DFT results

Calculations on a (001) slab of Au<sub>2</sub>Ca<sub>4</sub>Sr (thickness ≈ 8 Å, indices referred to the ordered cell, Ba substituted for the outermost Ca) with HSE06 yield a calculated electronic band gap of 0.00 eV.

With r²SCAN, we obtain for AgBa<sub>2</sub>Ga<sub>4</sub>Zn<sub>3</sub> [P-4m2, no. 115] a n(Ga 4s) per atom summed over filled states of 1.6, an E<sub>F</sub>-referenced center of mass of the occupied Ga 4s partial DOS of -5.92 eV, a n(Ga 4p) per atom summed over filled states of 2.9 and an E<sub>F</sub>-referenced center of mass of the occupied Ga 4p partial DOS of -2.17 eV.

Calculations on Ca<sub>2</sub>NiRu<sub>2</sub> (0001) [R-3m, no. 166] (non-spin-polarized) with PBEsol yield a work function φ of 2.83 eV.

With HSE06, we obtain for trigonal N2PU2 [P-3m1] (remark: doubtful) a mean atomic volume of 16.5 Å3/atom.

Calculations on Co<sub>2</sub>MgSn<sub>2</sub> [Pmmn, no. 59] with r²SCAN yield a bulk modulus K of 81 GPa.

Calculations on LiMgN<sub>8</sub>Sc<sub>5</sub>V<sub>2</sub> [P3m1, no. 156] with r2SCAN+DMFT at 600 K with a fixed double counting yield a smaller of the magnetic-ion shares of the valence and conduction band edge states in DMFT, taken as 0 when no gap exists or a wide band sets it of 0.00 %.

Calculations on GaLa<sub>3</sub>MnSe<sub>7</sub> [P6<sub>3</sub>, no. 173] (calculated at 600 K) with r2SCAN+rVV10 yield a κ<sub>L</sub> along a in a single 100 nm grain of 0.55 W/(m·K), a b-axis κ<sub>ph</sub> within one 100 nm crystallite of 0.55 W/(m·K) and an intragranular κ<sub>lat</sub> along the c axis (grain size 100 nm) of 0.78 W/(m·K).

Calculations on KNa2ZnH5 [Immm] with r2SCAN+D4 yield a lowest q = 0 optical phonon frequency ν<sub>opt</sub> (minus sign if imaginary) of 85.06 cm⁻¹, a direction-averaged optical dielectric constant of 3.818 and a n<sub>∞</sub> (orientational average) of 1.954.

Calculations on Ni6B2P [Immm] with r²SCAN yield an E<sub>form</sub> of -0.31 eV per atom.

Calculations on Ti on Nb's site in wolframite-type ScNbO4 [P2/c] with r2SCAN with HSE06 band edges (remark: further charges may be stable) yield a spectral width of the emission at T = 300 K (e⁻ capture, initial q = 0) of 0.68 eV.

With r²SCAN, we obtain for LuCu4Al8 [I4/mmm] an electric field gradient V<sub>zz</sub> at Lu of -1.50 ×10²¹ V/m², a η<sub>Q</sub>(Lu) of 0.00, an absolute value of the nuclear quadrupole coupling constant of lutetium of 126 MHz, a highest NQR transition frequency for Lu of 27.1 MHz, an electric field gradient V<sub>zz</sub> at Cu of -2.12 ×10²¹ V/m² and a η<sub>Q</sub>(Cu) of 0.55.

Calculations on FeGe<sub>2</sub>In<sub>3</sub>Sc<sub>3</sub> (10-10) [P-62m, no. 189] (6.1 Å thin film) with PBEsol yield a mean nearest-neighbour (NN) spacing of 2.725 Å, a slab thickness between the outermost nuclei of 4.505 Å and a shortest interatomic distance of 2.686 Å.

Calculations on BaLaCuCoO5 [P4mm] with r2SCAN+U yield a mean atomic volume of 13.4 Å3/atom.

With MACE-MPA-0 (machine-learned potential), we obtain for n = 3 Ruddlesden–Popper O<sub>10</sub>Sr<sub>4</sub>Ti<sub>3</sub> ((110) plane strained biaxially by +0.8%) a mean atomic volume of 13.1 Å3/atom.

With G0W0+BSE, we obtain for C<sub>5</sub>H<sub>6</sub>N<sub>2</sub>O<sub>5</sub> [P-1, no. 2] (at 2 GPa) an E<sub>b</sub>^exc of the direct-exciton ground state of 1.697 eV, a lowest bright exciton energy of 3.985 eV and a refractive index at 589 nm including excitonic effects of 1.770.

Calculations on GeMn<sub>3</sub>Te [P4/nmm, no. 129] with r2SCAN+rVV10 yield a maximum local magnetic moment of 4.02 μ_B, a magnetisation μ<sub>0M</sub> of 0.00 T and a ferromagnetic stabilization energy relative to the lowest competing magnetic order of -312 meV per magnetic atom.

Calculations on Au<sub>2</sub>GaRhSc<sub>4</sub> [R-3m, no. 166] with vdW-DF3-opt1 yield a N(E) within ~0.2 eV of E<sub>F</sub> of 0.663 states/eV per atom.

With r²SCAN, we obtain for Rh<sub>6</sub>ScW [P4/mmm, no. 123] a λ at the reflectance dip of 460 nm and a dip reflectance of 62 %.

Calculations on Cl<sub>4</sub>Na<sub>2</sub>Sr [Cmcm, no. 63] with r2SCAN+rVV10 shifted to the HSE06 gap yield a static index of refraction (electronic only) of 1.65, an optical permittivity ε<sub>opt</sub> of 2.73, a real part of the complex refractive index at 589 nm of 1.67, a Δn (long-wavelength limit) of 0.021, an optical anisotropy Δn (589 nm) of 0.022 and an Abbe number (ν<sub>d</sub>) of 48.

With r²SCAN, we obtain for Cr<sub>5</sub>CsS<sub>8</sub> [C2/m, no. 12] an elastic modulus c<sub>11</sub> of 118 GPa, an elastic modulus c<sub>12</sub> of 34.7 GPa, an elastic modulus c<sub>13</sub> of 35.7 GPa, an elastic modulus c<sub>22</sub> of 155 GPa, an elastic modulus c<sub>23</sub> of 35.4 GPa and an elastic modulus c<sub>33</sub> of 109 GPa.

With r²SCAN, we obtain for InLaPdPt [P-3m1, no. 164] an E<sub>form</sub> of -0.95 eV per atom.

With r2SCAN+SOC, we obtain for n-type conduction in triclinic AuN2Te [P-1] (remark: The undoped crystal's own electrons and holes change the coefficient by 10 μV/K or more up to 10¹⁸ per cm³ at 600 K and up to 10¹⁹ at 900 K, and the second set's often at heavier doping and lower temperature too. Those values hang on the gap, and on giving electrons and holes the same relaxation time. r2SCAN usually makes a gap too narrow. HSE06 gives these bands a gap of 1.13 eV) a S (900 K, doping 1e+18 cm⁻³) of -226 μV/K, a S (900 K, doping 1e+19 cm⁻³) of -499 μV/K, a S (900 K, doping 1e+20 cm⁻³) of -340 μV/K and a S (900 K, doping 1e+21 cm⁻³) of -144 μV/K.

With r2SCAN+rVV10, we obtain for Ba<sub>3</sub>In<sub>2</sub>Sb<sub>4</sub> [Pnnm, no. 58] a mean Bader effective charge Q<sub>B</sub> of Ba of 1.31 e, a mean Bader effective charge Q<sub>B</sub> of In of 0.41 e and a mean Bader effective charge Q<sub>B</sub> of Sb of -1.18 e.

With PET-MAD-S 1.6 (machine-learned potential), we obtain for AsK<sub>2</sub>Li [R3m, no. 160] a bulk modulus K of 13 GPa.